Computed values

1. cubic HgSe₄Tm₂ [Fd-3m]: r2SCAN+rVV10 (remark: 4f levels left out) energy above hull (E_hull) 18 meV/atom, density 7.34 g/cm^3, formation energy per atom including spin-orbit coupling -1.608 eV per atom
2. rhombohedral Al₄CdSSb₄ [R3m]: r2SCAN+rVV10 and r2SCAN frequency of the strongest IR mode 323 1/cm, IR intensity of the most intense mode 1317 km/mol, total IR intensity 2861 km/mol, max. polar LO freq. 456 1/cm
3. glaserite-type Cs₃Mo₂NaO₈, gap: G0W0: G₀W₀@r2SCAN theoretical E_g^dir (G0W0, no excitonic effects) 7.51 eV
4. monoclinic IrSe₂TeY₄ [P2/m]: r2SCAN+rVV10 formation enthalpy -1.61 eV per atom
5. tetragonal As₂BiCsZn₄ [P4/mmm]: HISS frequency of the lowest Γ-point optical mode (negative values denote imaginary frequencies) -29.49 1/cm
6. monoclinic Cs₂Np₂S₆Zn [C2/m]: r2SCAN+rVV10 CBM effective mass 8.80 m0
7. ScAgGa [C2/m]: r²SCAN formation enthalpy -0.44 eV per atom
8. monoclinic AgCrFO₃ [C2/m]: rVV10 (remark: doubtful) CBM effective mass 2.80 m0
9. monoclinic FePO₄·H₂O [C2/c], 300 K: r2SCAN+U κ_L,a 6.5 W/m-K, lattice thermal conductivity along the b axis 6.3 W/m-K, c-axis lattice thermal conductivity 5.6 W/m-K
10. Zr2In [P63/mmc]: r²SCAN (remark: metallic, and in good metals electrons carry most of the heat) electronic thermal conductivity from the Wiedemann–Franz law at 300 K 12 W/m-K, ratio of bulk modulus to shear modulus 2.07, longitudinal sound velocity 4.83 km/s, transverse speed of sound 2.62 km/s, average speed of sound 2.92 km/s, Debye temperature 309 K, κ_L,min 0.71 W/m-K
11. Mo2Ni6Rh [C2/m]: r²SCAN bare plasma frequency ω_pl 3.37 eV, Fermi velocity v_F (rms) 2.97 ×10⁵ m/s, ρλ 14.2 ×10⁻¹⁶ Ω m², ħω_p,min 2.94 eV, maximum plasma energy ħω_p 3.77 eV, resistivity × MFP along the best axis 11.7 ×10⁻¹⁶ Ω m²
12. trigonal GeSiTa₄V₆ [P-3m1]: PET-OMat-S (machine-learned potential) formation enthalpy -0.29 eV per atom
13. tetragonal CaO₅Sr₄ [I4/m]: HSE formation enthalpy -2.79 eV per atom
14. Ba12P5N2 [C2/m]: r2SCAN+rVV10 single-crystal elastic constant C11 48.7 GPa, single-crystal elastic constant C12 19.0 GPa, single-crystal elastic constant C13 25.3 GPa, single-crystal elastic constant C22 52.6 GPa, single-crystal elastic constant C23 19.9 GPa, single-crystal elastic constant C33 51.9 GPa
15. tetragonal Cu₂ScSi₂ [I4/mmm], Cu 2p core-level photoemission, reference: copper, in space group 225: r²SCAN Fermi-level-referenced binding energy (BE) 933.85 eV, shift in binding energy 1.15 eV, initial-state contribution to the binding energy shift 1.23 eV, core-level shift due to final-state effects -0.08 eV
16. orthorhombic Sc₂SeZn [Cmcm]: r²SCAN optical dielectric constant (real part, 633 nm) -2.8, dielectric loss factor ε″ at 633 nm wavelength 8.6
17. BaSn3O4 [P-62c], (11-20) surface, ending in Sn over Sn and 2 O, from the bulk band edges: HSE surface EA 2.90 eV
18. tetragonal SnTe₄Y₂ [P4/mmm]: r2SCAN+rVV10 compression modulus 51 GPa
19. monoclinic Ag₂CuPd₆ [C2/m]: r²SCAN ε_2 at 0.5 eV excluding the intraband (Drude) term 76, ε_2 at 0.75 eV excluding the intraband (Drude) term 67, ε_2 at 1 eV excluding the intraband (Drude) term 49, ε_2 at 1.25 eV excluding the intraband (Drude) term 35, ε_2 at 1.5 eV excluding the intraband (Drude) term 28, ε_2 at 2 eV excluding the intraband (Drude) term 18
20. Ba6Ga5O [R-3c], (10-14) surface, ending in Ba over 2 Ga: r²SCAN work function φ 2.15 eV
21. trigonal Ag₂LiP₂Pr [P-3m1]: r2SCAN+rVV10 formation enthalpy -0.77 eV per atom
22. monoclinic F₅NaRbY [C2/c]: r²SCAN CBM effective mass 0.61 m0
23. La3CuSnSe7 [P63], -4.5% uniaxial strain along [11-20], other dimensions held: r²SCAN frequency of the lowest Γ-point optical mode (negative values denote imaginary frequencies) 32.37 1/cm
24. triclinic AgBiP₂S₆ [P-1]: r2SCAN+rVV10 ratio of bulk modulus to shear modulus 1.63, longitudinal sound velocity 3.46 km/s, transverse speed of sound 2.01 km/s, average speed of sound 2.23 km/s, Debye temperature 238 K, κ_L,min 0.53 W/m-K
25. orthorhombic PdY [Cmcm]: r²SCAN one-dimensional r.m.s. amplitude of vibration of yttrium atoms at 0 K 0.041 angstrom, one-dimensional r.m.s. amplitude of vibration of palladium atoms at 0 K 0.043 angstrom
26. hexagonal Mg₁₅Sc [P-6m2]: r²SCAN unscreened Drude ħω_p 4.30 eV, minimum unscreened plasma energy over polarizations 3.17 eV, lowest plasmon frequency 11.00 eV, LSPR quality factor −ε′/ε″ (λ = 633 nm) 1.7, α_s (opaque sample) 16 %, visible light transmission (VLT) through a 10 nm film 23 %
27. orthorhombic GaHfZr [Fmmm]: r²SCAN Hf a-axis RMS displacement at 298 K 0.073 angstrom, root mean square displacement (RMSD) of Hf along the crystallographic b axis at 298 K 0.068 angstrom, 298 K rms displacement ⟨u_c²⟩^(1/2) of hafnium atoms 0.075 angstrom, Zr a-axis RMS displacement at 298 K 0.075 angstrom, root mean square displacement (RMSD) of Zr along the crystallographic b axis at 298 K 0.077 angstrom, 298 K rms displacement ⟨u_c²⟩^(1/2) of zirconium atoms 0.068 angstrom
28. CaNi2Sn2 [P4/nmm]: r²SCAN density 6.66 g/cm^3
29. ScNi4Cu [F-43m], at 6 GPa: r²SCAN average DOS within approximately ±0.2 eV of the Fermi level 0.970 states/eV per atom
30. rhombohedral CHf₃ [R-3m]: r²SCAN magnetic moment 0.00 Bohr magnetons per atom
31. monoclinic BiCa₂F [P2₁/c], bismuth vacancy, optimal growth conditions for forming the defect: r2SCAN+rVV10 with HSE06 band edges formation energy (E_F = E_g/2) 1.44 eV
32. monoclinic Li₂S₃Sn [C2/c]: r2SCAN with spin–orbit coupling electrical conductivity per relaxation time σ/τ of the undoped material in its most conductive direction at 900 K 0.00026 ×10¹⁸ per Ω m s